Simulation summary

G0W0@HSE06 with spin-orbit coupling predicts that BaIn2BiSb (R-3m) (start: HSE06) has an energy margin of the class assignment at the G0W0 level of 0.68 eV, an E_inv (G0W0, negative for inverted bands) of -0.90 eV and a lasting inversion energy from one-shot GW of -0.68 eV.